First-principles data

According to GGA-PBEsol, EuAu2Al2 (space group P4/nmm) has a current weighted mean free path at 300 K of 5.5 nm and a size of the currents spin polarisation of 0.0 %. According to GGA-PBEsol, Fe2Ir (space group Cmcm) has a current weighted mean free path at 300 K of 5.6 nm and a currents spin polarisation towards the majority of 63 %. At the GGA-PBEsol level, MnPd4Au3 (space group I4/mmm) shows a current weighted mean free path at 300 K of 41 nm and a currents spin polarisation towards the majority of 56 %.